DFT results

compound & space group & case & observed & method & remark & result \\
\hline
Ta2Pd & Fmmm & (010) surface, 12.8 Å film & - & DFT (PBEsol) & - & surface energy 2.60 J/m2 \\
TcLi$_3$N$_3$ & #14 & - & - & r2SCAN meta-GGA & - & density 3.34 g/cm³; energy above competing phases 92 meV/atom; cohesive energy 4.20 eV/atom \\
bixbyite Ho$_2$O$_3$ & - & - & density = 8.41 g/cm³ & r2SCAN meta-GGA & 4f levels left out & energy above hull 0.0 meV/atom; density 8.61 g/cm³ \\
Al$_6$P$_2$AsSb$_3$ & #156 & ε$_{biax}$ = +3% in the (11$\bar{2}$0) plane, all other strains zero & - & optB88-vdW & doubtful: the gap is so narrow that the bands may be crossed or inverted & calculated band gap 0.09 eV \\
PrLiO$_2$ & #14 & - & - & r2SCAN meta-GGA & - & electron Frohlich coupling 3.39; electron polaron binding 242 meV; hole Frohlich coupling 3.73; hole polaron binding 268 meV; mean longitudinal polar phonon 68 meV \\
BiMo2O7(O3) & P21/m & - & - & r²SCAN+rVV10 & - & exfoliation energy 27.9 meV/Å²; exfoliation energy 78 meV/atom; exfoliation energy without relaxing the layer 35.4 meV/Å² \\
Sn$_2$O$_5$S & #114 & - & - & HSE06 hybrid DFT & - & calculated band gap 4.59 eV \\
ZnFeZr$_6$ & #139 & - & - & r2SCAN meta-GGA & - & mean Bader basin volume (Zr) 20.5 Å³; mean Bader basin volume (Fe) 20.5 Å³; mean Bader basin volume (Zn) 20.0 Å³ \\
Ag$_2$Sr & #191 & - & - & r2SCAN meta-GGA & - & states at the Fermi level 0.37 per eV per atom \\
Pb2ZrTiO6 & R3m & Al on Zr's site, in the growth that favours it most & - & r²SCAN with HSE06 band edges & further charges may be stable & formation energy with Fermi level in mid gap -0.07 eV \\
Ag$_2$SeO$_3$ & #14 & positive charge carriers (holes) & - & r²SCAN with spin–orbit coupling & - & Seebeck coefficient at 600 K (doping 1e+18 per cm³) 810 μV/K; Seebeck coefficient at 600 K (doping 1e+19 per cm³) 612 μV/K; Seebeck coefficient at 600 K (doping 1e+20 per cm³) 414 μV/K; Seebeck coefficient at 600 K (doping 1e+21 per cm³) 218 μV/K \\
bilayer with HfNCl on top of GaS & - & - & - & HSE06 with r²SCAN's spin-orbit shift & - & calculated lower sheet's gap 3.297 eV; calculated upper sheet's gap 3.373 eV \\
Pt$_6$IrFe & #139 & - & - & PET-OMat-S (machine-learned potential) & without LO-TO splitting & highest zone-center phonon frequency 209 cm-1 \\
ZrSrN$_2$ & #122 & - & - & r2SCAN meta-GGA & - & hole mass (in the ab plane) 1.0 m_e; hole mass (along c) 4.1 m_e \\
NpOS & #129 & - & - & r2SCAN meta-GGA & - & states at the Fermi level per eV per atom of its element (Np 6d) 0.018; states at the Fermi level per eV per atom of its element (Np 5f) 0.096; states at the Fermi level per eV per atom of its element (O 2p) 0.002; states at the Fermi level per eV per atom of its element (S 3p) 0.019 \\
tetragonal MnIr (110)/cubic Cu (110) & - & - & - & r²SCAN+rVV10 & - & work of separation 3.62 J/m²; shortest distance across 2.39 Å; contact potential 0.338 eV \\